Calculations on GaAlH4S2BrCl5 (space group #1) (gap: G0W0) with the Bethe-Salpeter equation (on r²SCAN's bands, from G0W0's gap) yield a calculated lowest dipole-allowed excitonic transition energy (using the G_0W_0 gap) of 5.47 eV.